Calculated properties

Be(0001) (P63/mmc) grown on SiO2(101) (P41212); r2SCAN+rVV10; minimum distance across the interface d_min: 1.64 Å; interfacial dipole energy: -1.39 eV
Fm-3m ZrN(100) on I41/amd ZrSiO4(110); r2SCAN+rVV10; minimum distance across the interface d_min: 2.20 Å; interfacial dipole energy: -1.88 eV
Ti2AlC(0001) (P63/mmc) grown on Ba3P2O8(0001) (R-3m); r2SCAN+rVV10; minimum distance across the interface d_min: 2.10 Å; interfacial dipole energy: 5.72 eV
Pm-3m NiAl(111) on R-3m Bi2Te3(0001); r2SCAN+rVV10; minimum distance across the interface d_min: 2.42 Å
Si2N2O(100) (Cmc21) grown on Bi2O3(010) (P21/c), coincidence cell 2; r2SCAN+rVV10; minimum distance across the interface d_min: 1.60 Å
MoTe2(001) (P21/m) grown on Sn2S3(001) (Pnma); r2SCAN+rVV10; minimum distance across the interface d_min: 3.42 Å; interfacial dipole energy: -0.17 eV
Pt(100) (Fm-3m) grown on Ga4GeO8(20-1) (C2/m); r2SCAN+rVV10; minimum distance across the interface d_min: 2.16 Å; interfacial dipole energy: 0.103 eV
Na(110) (Im-3m) grown on CaZn2As2(0001) (P-3m1); r2SCAN+rVV10; minimum distance across the interface d_min: 2.90 Å; interfacial dipole energy: -0.931 eV
Cmcm TaB(001) on R-3c In5Cl9(10-11); r2SCAN+rVV10; minimum distance across the interface d_min: 2.42 Å; interfacial dipole energy: -0.93 eV
C(100) (Fd-3m) grown on As2Te3(001) (C2/m); r2SCAN+rVV10; minimum distance across the interface d_min: 1.85 Å
TaP(001) (I41md) grown on V3Sn(100) (Pm-3n); r2SCAN+rVV10; minimum distance across the interface d_min: 2.49 Å
Pa(110) (I4/mmm) grown on Ga2O3(100) (C2/m); r2SCAN+rVV10; minimum distance across the interface d_min: 2.43 Å; interfacial dipole energy: -0.25 eV